According to r²SCAN, AlGe₂ (aluminum germanide) (space group Pmma) has a charge-current spin polarization P_j (majority spin positive) of 0.00 %, a lowest plasma frequency ω_p along any direction of 1.50 eV, a free-carrier plasma frequency along the direction where it is highest of 4.85 eV, a ρ_0λ of 29.3 10⁻¹⁶ Ω m², a (ρλ)_min (best transport axis) of 20.8 10⁻¹⁶ Ω m² and a ρλ figure of merit along the least favorable axis of 156.9 10⁻¹⁶ Ω m².

At the r²SCAN level, Ti₃S₄ (titanium sulfide) (space group P3̄m1) shows a charge-current spin polarization P_j (majority spin positive) of 0.00 %, a lowest plasma frequency ω_p along any direction of 2.15 eV, a free-carrier plasma frequency along the direction where it is highest of 2.22 eV, a ρ_0λ of 20.1 10⁻¹⁶ Ω m², a (ρλ)_min (best transport axis) of 18.8 10⁻¹⁶ Ω m² and a ρλ figure of merit along the least favorable axis of 20.8 10⁻¹⁶ Ω m².

According to r²SCAN, intermetallic Ti₃Ru (space group Fm3̄m) has a charge-current spin polarization P_j (majority spin positive) of 15 %, a lowest plasma frequency ω_p along any direction of 5.07 eV, a free-carrier plasma frequency along the direction where it is highest of 5.07 eV, a ρ_0λ of 10.2 10⁻¹⁶ Ω m², a (ρλ)_min (best transport axis) of 10.2 10⁻¹⁶ Ω m² and a ρλ figure of merit along the least favorable axis of 10.2 10⁻¹⁶ Ω m².

According to r²SCAN, Sr2CuIn3 (space group Cm) has a charge-current spin polarization P_j (majority spin positive) of 0.00 %, a lowest plasma frequency ω_p along any direction of 2.75 eV, a free-carrier plasma frequency along the direction where it is highest of 4.09 eV, a ρ_0λ of 21.9 10⁻¹⁶ Ω m², a (ρλ)_min (best transport axis) of 16.2 10⁻¹⁶ Ω m² and a ρλ figure of merit along the least favorable axis of 28.2 10⁻¹⁶ Ω m².

According to r²SCAN, Pd5TlP (space group P4/mmm) has a charge-current spin polarization P_j (majority spin positive) of 0.00 %, a lowest plasma frequency ω_p along any direction of 3.01 eV, a free-carrier plasma frequency along the direction where it is highest of 3.70 eV, a ρ_0λ of 32.7 10⁻¹⁶ Ω m², a (ρλ)_min (best transport axis) of 23.8 10⁻¹⁶ Ω m² and a ρλ figure of merit along the least favorable axis of 40.2 10⁻¹⁶ Ω m².

At the r²SCAN level, Pt₂RhGe (platinum rhodium germanide) (space group Fmmm) shows a charge-current spin polarization P_j (majority spin positive) of 0.00 %, a lowest plasma frequency ω_p along any direction of 2.78 eV, a free-carrier plasma frequency along the direction where it is highest of 3.31 eV, a ρ_0λ of 13.8 10⁻¹⁶ Ω m², a (ρλ)_min (best transport axis) of 11.7 10⁻¹⁶ Ω m² and a ρλ figure of merit along the least favorable axis of 18.0 10⁻¹⁶ Ω m².

According to r²SCAN+rVV10, Cs₂HgAsI₆ (space group Fm3̄m) has a charge-current spin polarization P_j (majority spin positive) of 0.00 %, a root mean square Fermi velocity of 7.44 10⁵ m/s, a lowest plasma frequency ω_p along any direction of 2.72 eV, a ρ_0λ of 52.1 10⁻¹⁶ Ω m², a (ρλ)_min (best transport axis) of 52.1 10⁻¹⁶ Ω m² and a ρλ figure of merit along the least favorable axis of 52.1 10⁻¹⁶ Ω m².

According to r²SCAN, intermetallic MgAg₅Al₂ (space group Immm) has a charge-current spin polarization P_j (majority spin positive) of 0.00 %, a lowest plasma frequency ω_p along any direction of 5.90 eV, a free-carrier plasma frequency along the direction where it is highest of 7.19 eV, a ρ_0λ of 11.9 10⁻¹⁶ Ω m², a (ρλ)_min (best transport axis) of 10.2 10⁻¹⁶ Ω m² and a ρλ figure of merit along the least favorable axis of 13.1 10⁻¹⁶ Ω m².